Computed values

monoclinic AuCl2IRb4 (P2/m, no. 10) / r²SCAN + spin-orbit coupling / r2SCAN gap with the coupling 3.51 eV
orthorhombic GaOSTl (Pca21, no. 29) / r²SCAN + spin-orbit coupling / r2SCAN gap with the coupling 1.55 eV
trigonal Ac3Ga2O9Rh (P-3m1, no. 164) / r²SCAN + spin-orbit coupling / r2SCAN gap with the coupling 1.70 eV
monoclinic C7H6CuN5 (P21, no. 4) / r²SCAN + spin-orbit coupling / r2SCAN gap with the coupling 1.93 eV
monoclinic Cr2O7Zn (P21, no. 4) / r²SCAN + spin-orbit coupling / r2SCAN gap with the coupling 2.52 eV
BaZrF6 (Cmme) / r²SCAN + spin-orbit coupling / r2SCAN gap with the coupling 7.17 eV
orthorhombic CsI14MnZr6 (Cmce, no. 64) / r²SCAN + spin-orbit coupling / r2SCAN gap with the coupling 1.10 eV
monoclinic Na2O3Pb (C2/m, no. 12) / r²SCAN + spin-orbit coupling / r2SCAN gap with the coupling 1.78 eV
TlGaSiO4 (P63) / r²SCAN + spin-orbit coupling / r2SCAN gap with the coupling 4.35 eV
tetragonal F8NaSr2Y (I-4m2, no. 119) / r²SCAN + spin-orbit coupling / r2SCAN gap with the coupling 7.56 eV
orthorhombic As2Na2Si (Ibam, no. 72) / r²SCAN + spin-orbit coupling / r2SCAN gap with the coupling 0.95 eV
KLiSrCl4 (P21/m) / r²SCAN + spin-orbit coupling / r2SCAN gap with the coupling 5.83 eV
rhombohedral BiLiS8Y4 (R3m, no. 160) / r²SCAN + spin-orbit coupling / r2SCAN gap with the coupling 2.25 eV
rhombohedral H2HfS (R3m, no. 160) / r²SCAN + spin-orbit coupling / r2SCAN gap with the coupling 0.62 eV
triclinic BaF12Sb2 (P-1, no. 2) / r²SCAN + spin-orbit coupling / r2SCAN gap with the coupling 5.92 eV
triclinic Cd2O7P2 (P-1, no. 2) / r²SCAN + spin-orbit coupling / r2SCAN gap with the coupling 3.56 eV
trigonal Ag2KLaSb2 (P-3m1, no. 164) / r²SCAN + spin-orbit coupling / r2SCAN gap with the coupling 0.00 eV
hexagonal ordered Ba0.25Ca0.75Se (P63/mmc, no. 194) / r²SCAN + spin-orbit coupling / r2SCAN gap with the coupling 2.16 eV
LiAgPtCl6 (P-31c) / r²SCAN + spin-orbit coupling / r2SCAN gap with the coupling 1.52 eV
triclinic C9H13N3O4 (P-1, no. 2) / r²SCAN + spin-orbit coupling / r2SCAN gap with the coupling 3.19 eV
Y3(SeO3)4F (P63) / r²SCAN + spin-orbit coupling / r2SCAN gap with the coupling 5.20 eV
PKU-5 (Al4B6O15) / r²SCAN + spin-orbit coupling / r2SCAN gap with the coupling 6.59 eV
Pb9O4Br10 (P4/n) / r²SCAN + spin-orbit coupling / r2SCAN gap with the coupling 2.56 eV
Cs3I2Cl (P-3m1) / r²SCAN + spin-orbit coupling / r2SCAN gap with the coupling 4.29 eV